Computed values

We ran r2SCAN+rVV10 on orthorhombic C12H12CdO6 (C2221) and found that its convex hull distance ΔE_hull is 153 meV atom⁻¹, its cohesive energy is 4.96 eV/atom and its mass density is 2.06 g/cm^3.
When Ti on Bi's site in BiSbTe3 (P2/m) (in the growth that favours it most) is calculated with r2SCAN+rVV10 with HSE06 band edges, the formation energy ΔE_f with the Fermi level at the center of the bandgap is 0.66 eV.
We ran DFT-r2SCAN on tetragonal Bi1 In1 Sc6 (P4/mmm) and found that its ε_1 at 633 nm is 0.72 and its Im(ε) at 633 nm is 15.
When triclinic La1 N3 V1 (P1) is calculated with DFT-r2SCAN, the Pugh ratio (K/G) is 2.47, the longitudinal acoustic velocity is 5.61 km/s, the transverse speed of sound is 2.88 km/s, the Debye velocity is 3.22 km/s, the T_D is 394 K and the κ_L,min is 1.1 W/m·K.
When trigonal Br1 Cl1 Ge1 La2 (P3m1) is calculated with r2SCAN+rVV10, the layer strain upon isolation from the bulk is -0.8 %, the bulk layer spacing d is 9.28 Å and the shortest distance between atoms in adjacent layers is 3.68 Å.
When substitutional manganese on the magnesium site in chalcopyrite MgGeSb2 (at the defect's most favorable μ limit) is calculated with r2SCAN+rVV10 with HSE06 band edges, the ΔE_f(q = -1) with the Fermi energy at the VBM is 1.35 eV and the ΔE_f(q = -2) with the Fermi energy at the VBM is 2.78 eV.
We ran DFT-r2SCAN on rhombohedral Mn3 Pd5 Sn2 (R-3m) and found that its highest magnetic moment on any atom is 4.25 μ_B, its μ_0M_s is 0.63 T, its absolute value of the spin polarization at E_F is 7 % and its energy of the lowest non-ferromagnetic order relative to the ferromagnetic state is -13 meV per magnetic atom.
When monoclinic O9 Se3 Tl2 (P21/c) is calculated with r2SCAN+rVV10, the hole mass 13° off the bc-plane normal is 12 m0, the hole mass 13° off the c-axis is 23 m0 and the b-axis hole mass m_h,b is 27 m0.
We ran r2SCAN with HSE06 band edges on the 6H-SiC(0001)–Ni2In interface (remark: this method failed its lab check) and found that its electron barrier height is 1.17 eV and its hole barrier height is 1.74 eV.
We ran r2SCAN+D3(BJ) on trigonal Cu2 La1 O4 Y1 (P-3m1) and found that its frequency of the lowest Γ-point optical mode (negative values denote imaginary frequencies) is 31.70 cm⁻¹, its mean high-frequency relative permittivity is 4.645, its directionally averaged long-wavelength refractive index is 2.155 and its birefringence (n_e − n_o) is -0.142.
When orthorhombic Hf5 Sc1 Si4 (Amm2) is calculated with DFT-r2SCAN, the mass density is 9.63 g/cm^3, the cohesive energy is 6.30 eV/atom and the DOS at the Fermi level is 0.74 per eV per atom.
When hexagonal ordered NaTa0.5Nb0.5Se2 (P-6m2) is calculated with DFT-r2SCAN, the convex hull distance ΔE_hull is 0.0 meV atom⁻¹, the cohesive energy is 4.48 eV/atom, the mass density is 6.50 g/cm^3 and the formation energy with SOC is -1.142 eV/atom.
When tetragonal Cu1 Sb1 V1 (P4/nmm) is calculated with DFT-r2SCAN, the partial DOS of V 3d states at E_F per eV and V atom is 0.94, the partial DOS of Cu 3d states at E_F per eV and Cu atom is 0.22, the partial DOS of Sb 5s states at E_F per eV and Sb atom is 0.060 and the partial DOS of Sb 5p states at E_F per eV and Sb atom is 0.44.
When tetragonal Au1 Rh2 Ti3 (P4/mmm) is calculated with DFT-r2SCAN, the N(E_F) is 0.77 per eV per atom.
We ran DFT-r2SCAN on monoclinic Ni2 Zn3 Zr2 (C2/m) and found that its unscreened Drude ħω_p is 3.74 eV, its smallest principal Drude plasma energy ħω_p is 2.95 eV, its energy of the lowest-lying plasmon is 14.74 eV, its −Re(ε)/Im(ε) at a wavelength of 633 nm is 0.15, its solar absorptance α_s (opaque) is 42 % and its luminous transmittance of a 10 nm thick film is 26 %.
We ran DFT-r2SCAN on Rh2Sb on AlGaSb2(001) and found that its interface energy E_int is 0.00 J m⁻².
When trigonal Cs2 I6 Th1 (P-3m1) is calculated with DFT-HSE06, the calculated energy band gap is 4.07 eV.
We ran DFT-r2SCAN on ThRuSi3 (I4mm) and found that its magnetic moment is 0.00 μB/atom.
We ran HSE06+BSE on monoclinic indium tantalate (under biaxial strain of -1% in the (001) plane) and found that its E_b^exc of the direct-exciton ground state is 0.529 eV and its index of refraction n at a wavelength of 589 nm accounting for electron-hole attraction is 2.232.
We ran r2SCAN with HSE06 band edges on the sodium vacancy in orthorhombic K1 Na1 S1 (Pnma) (remark: further charges may be stable) and found that its PL band width W(300 K) for electron capture by the 0 state is 0.43 eV.
We ran r2SCAN with HSE06 band edges on the Ge(110)–TaPd3 interface (remark: this method failed its lab check) and found that its electron barrier height is 0.51 eV and its hole barrier height is 0.14 eV.
When rhombohedral Ag3 S1 Se3 V1 (R3m) is calculated with DFT-PBEsol, the calculated energy band gap is 0.61 eV.
When cubic ScPdSb(110) on orthorhombic LaScO3(100) is calculated with r2SCAN+rVV10 with HSE06 band edges, the valence band offset (ScPdSb relative to LaScO3) is 3.89 eV and the conduction band offset (ScPdSb relative to LaScO3) is -1.55 eV.
We ran DFT-r2SCAN on tetragonal Au3 Ir1 Mg4 (P4/mmm) and found that its compression modulus is 105 GPa.